DFT results

Crystal	Symmetry	Case	Functional	Remark	Result	experimental value
InNbB2O6	Pmn21	holes	HSE06 + SOC	-	maximum PF/τ at 300 K 6.8 ×10¹⁰ W/(m K² s); maximum PF/τ at 600 K 16 ×10¹⁰ W/(m K² s); maximum PF/τ at 900 K 22 ×10¹⁰ W/(m K² s)	-
CaScZn₂	P4/mmm	-	r2SCAN meta-GGA	-	imaginary dielectric function ε_2 (interband only) at 0.5 eV 19; imaginary dielectric function ε_2 (interband only) at 0.75 eV 22; imaginary dielectric function ε_2 (interband only) at 1 eV 22; imaginary dielectric function ε_2 (interband only) at 1.25 eV 26; imaginary dielectric function ε_2 (interband only) at 1.5 eV 17; imaginary dielectric function ε_2 (interband only) at 2 eV 12	-
W₃MoS₅Se₃	P3m1	uniaxial ε_[112̄0] = +1.6%, ε_⊥ = 0	HSE06+D3(BJ)	-	lowest zone-center optical phonon frequency (negative if imaginary) 21.65 cm^-1	-
interface of InAs₀.₅Sb₀.₅ with In₀.₇₅Ga₀.₂₅Sb, (001) orientation, at the in-plane lattice constant of In₀.₇₅Al₀.₂₅Sb	-	-	HSE06 + SOC	a layer has next to no gap	CBM of the second layer relative to the first layer 0.315 eV; VBM of the first layer relative to the second layer -0.153 eV; calculated energy gap of the first layer -0.106 eV; calculated energy gap of the second layer 0.0557 eV	-
AuInP2	C2/m	-	r2SCAN meta-GGA	-	mean imaginary dielectric constant ε₂ due to interband transitions at wavelengths of 800 to 2500 nm 18	-
ScInGeAl	P1̄	-	HSE06 hybrid DFT	-	atomic volume 19 Å3/atom	-
MgMn₂(PO₄)₂F₂	P1	-	r2SCAN+U	-	n-type DOS effective mass 7.3 m0; N_c at 300 K 5e+20 per cm³; CB1–CB2 separation within the CBM spin channel 0.08 eV; energy distance to the bottom of the conduction band of opposite spin 2.04 eV; hole effective mass 3.6 m0; density-of-states mass m_d* for holes 2.9 m0	-
Rb₂NaAlAs₂	Ibam	at a temperature of 300 K	r2SCAN+rVV10	-	frequency below which phonons contribute 50% of κ_L 38 cm^-1; frequency below which phonons contribute 90% of κ_L 136 cm^-1	-
PtNiIrAl₃	P4mm	-	HISS+SOC	-	calculated energy band gap 0.0 eV	-
Ca₂TeCl₂	P3̄m1	at the lattice parameters of Sr₂TeCl₂	TASK	-	calculated energy band gap 4.2 eV	-
Ir₈Si	I4/mmm	-	r2SCAN meta-GGA	-	crystal density 20.57 g/cm^3; mean nearest-neighbour distance 2.667 Å; unit-cell edge length a 8.086 Å; cell parameter along the c axis 3.866 Å; average nearest-neighbor distance at the 12-coordinate Ir site 2.709 Å	-
BaAu₄Zn₆	P6̄m2	-	r2SCAN meta-GGA	-	DOS at E_F 0.45 per eV per atom	-
ZrRuFeSi	F-43m	-	optPBE-vdW	-	Hill shear modulus 90.83 GPa; Young's modulus E in the Hill approximation 237.0 GPa; elastic tensor component C11 355.2 GPa; elastic tensor component C12 126.0 GPa; elastic tensor component C44 77.73 GPa	-
MnSn₂ (manganese distannide)	Fddd	-	r2SCAN meta-GGA	-	elastic constant C44 36.3 GPa; elastic constant C55 49.3 GPa; elastic constant C66 38.9 GPa	-
claudetite (As2O3)	P21/c	-	HSE06 hybrid DFT	-	calculated smallest direct gap 5.23 eV; calculated SOC-corrected band gap 5.01 eV	band gap 4.0 eV (monoclinic)
YInOSe₂	P4/nmm	-	DFT-LDA	-	lowest zone-center optical phonon frequency (negative if imaginary) 26.45 cm^-1	-
Ca5VN5	Pbcm	-	r2SCAN meta-GGA	-	maximum polar-mode LO frequency ω_LO 820 cm^-1	-
Sc₂AsPSe₈	P1	-	B3LYP	doubtful	calculated direct band gap 1.330 eV	-
MoTe₂ (molybdenum ditelluride)	Cmce	-	r2SCAN+rVV10	-	density-of-states mass m_d* for holes 1.6 m0; VB effective density of states at 300 K 5.2e+19 per cm³; energy offset between the first and second valence bands 0.00 eV	-
Mg₄IrPd₂	R3̄m	-	r2SCAN meta-GGA	-	CIELAB lightness L* 84; a* value -1; colour coordinate b* 6; chroma in the CIE L*a*b* colour space 6	-
SrCaZnSbAs	Cmc2₁	electrons as charge carriers	r2SCAN + SOC	The undoped crystal's own electrons and holes change the coefficient by 10 μV/K or more up to 10¹⁸ per cm³ at 900 K, and the second set's often at heavier doping and lower temperature too. Those values hang on the gap, and on giving electrons and holes the same relaxation time. r2SCAN usually makes a gap too narrow. HSE06 gives these bands a gap of 0.83 eV	thermoelectric power (TEP) at 300 K with doping of 1e+18 per cubic centimetre -399 μV/K; thermoelectric power (TEP) at 300 K with doping of 1e+19 per cubic centimetre -208 μV/K; thermoelectric power (TEP) at 300 K with doping of 1e+20 per cubic centimetre -66 μV/K	-
Ca₂YBiO₆	R3̄	-	r2SCAN meta-GGA	-	elastic constant C15 -5.2 GPa	-
KAl₃As₂S₂	I4̄m2	-	r2SCAN+rVV10	-	crystal density 3.03 g/cm^3; energy relative to competing phases 73 meV per atom; atomisation energy per atom 4.05 eV per atom	-
Y3Rh4Zn4	Immm	-	r2SCAN meta-GGA	-	nearest-neighbour Rh–Zn distance 2.53 Å; nearest-neighbour Y–Rh distance 2.94 Å	-